orthorhombic AgInBi (Immm, orthorhombic) was studied in PET-OMAD-S (machine-learned potential), where its V/N equals 24 Å^3/atom.